Computed values

SrNi4Si4 (P42/nmc) by r2SCAN meta-GGA -> quadrupole coupling size (Ni) 5.32 MHz, highest NQR line (Ni) 2.66 MHz, field gradient Vzz (Si) -3.10 ×10²¹ V/m², field gradient's asymmetry (Si) 0.27
Se2O5 (P21/c), electrons by r2SCAN + SOC -> Seebeck coefficient at 300 K (doping 1e+18 per cm³) -664 μV/K, Seebeck coefficient at 300 K (doping 1e+19 per cm³) -467 μV/K, Seebeck coefficient at 300 K (doping 1e+20 per cm³) -273 μV/K, Seebeck coefficient at 300 K (doping 1e+21 per cm³) -100 μV/K
BaIn2Se2S2 (Cccm), temp. 300 K by r2SCAN+rVV10 -> lattice thermal conductivity (a) 3.6 W/(m K), lattice thermal conductivity (b) 2.1 W/(m K), lattice thermal conductivity (c) 2.1 W/(m K)
BaMnMoO6 (P312) by HSE06 hybrid DFT -> sizes of the largest moments within atomic spheres (Mn) 2.64 μB
Ti6In2CO (Fm-3m) by r2SCAN meta-GGA -> states at the Fermi level 0.52 per eV per atom
Ta2Mn3Al (P63/mmc) by r2SCAN meta-GGA -> bulk modulus 137 GPa
LiTaRuSi (F-43m), neutral antisite Si on the Ru sublattice, 32-atom host supercell, chemical potentials taken from the elemental phases by MACE-MPA-0 (machine-learned potential) -> defect formation energy 3.40 eV
SrBiCoRuO6 (Pc) by r2SCAN+U -> Neel temperature 79 K, mean field temperature 128 K, Curie Weiss temperature -82 K, magnon bandwidth 35 meV, fastest magnon speed 8.6 km/s, slowest magnon speed 4.7 km/s
NaRhS2 (R-3m), (10-14) surface by r2SCAN meta-GGA -> surface ionization energy 4.67 eV
HfSn(BO3)2 (R-3) by r2SCAN meta-GGA -> field gradient Vzz (B) 2.71 ×10²¹ V/m², field gradient's asymmetry (B) 0.00, quadrupole coupling size (B) 2.66 MHz, highest NQR line (B) 1.33 MHz, field gradient Vzz (O) -5.45 ×10²¹ V/m², field gradient's asymmetry (O) 0.88
CsCd4As3 (P4/mmm), at 300 K by r2SCAN+rVV10 -> median speed (heat carriers along the best direction) 1.1 km/s, median lifetime (heat carriers along the best direction) 9.2 ps
Gd3CI3 (P21/m), (001) surface, ending in 2 I over Gd, from the bulk band edges by HSE06 hybrid DFT -> surface ionization energy 3.27 eV
GaP (110) (F-43m)/GaAs (110) (F-43m) by r2SCAN+rVV10 -> valence offset (film less substrate) -0.53 eV
PbHg2SeTe2 (Cm) by DFT (PBEsol) -> hole mass (harmonic mean over directions) 0.585 m_e
ReFe2Si3 (Cmmm), on the lattice of MnFe2Si3 by HSE06 hybrid DFT -> net moment 0.81 μB per atom
Sr3Co(CN)3 (P63/m), (11-20) surface, terminated by N (out of SrN) over Sr (out of SrN), N (out of SrN), C, Sr (out of SrN) and SrCN, from the bulk band edges by r2SCAN meta-GGA -> surface ionization energy 2.52 eV